Within r2SCAN+rVV10, MoGa15Ge4Sb8Te4 (P1) is found to have a unit cell volume of 877.1 Å³ and a number of formula units Z of 1.

ordered CuGaTe0.5S1.5 (C2) was studied in r2SCAN+rVV10+SOC, where its unit cell volume equals 324.8 Å³ and its number of atoms in the cell equals 16.

Within PET-MAD-S 1.6 (machine-learned potential), Ti4CN (I-4m2) is found to have a unit cell volume of 155.3 Å³ and a number of atoms in the cell of 12.

Within GGA-PBEsol, ZrTiN2 (P-3m1) is found to have a unit cell volume of 43.71 Å³, a number of formula units Z of 1 and a volume per atom of 10.93 Å³.

Within GGA-PBEsol, ZrInSeS (R3m) is found to have a unit cell volume (hexagonal axes, 12 atoms) of 271.5 Å³.

Within r²SCAN, V4ZnSnC2 (P-6m2) is found to have a unit cell volume of 101.1 Å³ and a number of atoms in the cell of 8.

Al2PAs (P-4m2) was studied in r²SCAN, where its unit cell volume equals 86.52 Å³, its number of formula units Z equals 1 and its volume per atom equals 21.63 Å³.

ordered Cs0.5Rb0.5BiS2 (C2) was studied in GGA-PBEsol, where its unit cell volume equals 553.2 Å³, its number of atoms in the cell equals 16 and its volume per atom equals 34.57 Å³.

ordered Cd0.2Zn0.8O (I-4m2) was studied in GGA-PBEsol, where its unit cell volume (20 atoms) equals 250.5 Å³.

SrAl2Ge2O8 (P-3) was studied in HSE, where its unit cell volume (Z = 1) equals 190.7 Å³.

Within HSE12s, Au4In5Sn3 (I-42m) is found to have a unit cell volume (24 atoms) of 583.4 Å³ and a volume per atom of 24.31 Å³.

Within r2SCAN+rVV10, AuGeTe4 (C2/m) is found to have a unit cell volume of 317.6 Å³ and a number of atoms in the cell of 12.

CdIn2S4 (cadmium indium sulfide) (Fd-3m) was studied in GGA-PBEsol, where its unit cell volume (56 atoms) equals 1277 Å³.

Within DFT-LDA, CsGaGeBrCl5 (P1) is found to have a unit cell volume (9 atoms) of 271.3 Å³.

AlSe (aluminum monoselenide) (R3m) was studied in r2SCAN+rVV10, where its unit cell volume (hexagonal axes) equals 299.8 Å³ and its number of atoms in the cell equals 12.

CoCu (Cmmm) was studied in MACE-MPA-0 (machine-learned potential), where its unit cell volume (4 atoms) equals 46.30 Å³.

Within SevenNet-l3i5 (machine-learned potential), VCoSi4 (R-3m) is found to have a unit cell volume (hexagonal axes, 18 atoms) of 248.6 Å³.

Within vdW-DF-cx, AgZn2GaO4 (I-42m) is found to have a unit cell volume (16 atoms) of 203.9 Å³.

Nb5W2 (R-3m) was studied in HSE, where its unit cell volume (hexagonal axes, 21 atoms) equals 360.0 Å³.

RaB2H6 (R3m) was studied in r²SCAN, where its unit cell volume (hexagonal axes) equals 323.0 Å³ and its number of atoms in the cell equals 27.

Within DFT-LDA, Pd7Tl (Fm-3m) is found to have a unit cell volume (32 atoms) of 477.8 Å³.

InAuPdSn (P3m1) was studied in r²SCAN, where its unit cell volume (Z = 1) equals 85.02 Å³.

Mg2IrZnO6 (R3) was studied in r²SCAN, where its unit cell volume (hexagonal axes) equals 313.5 Å³ and its number of atoms in the cell equals 30.

Cu2PS4 (I-42m) was studied in r²SCAN, where its unit cell volume (Z = 2) equals 272.7 Å³.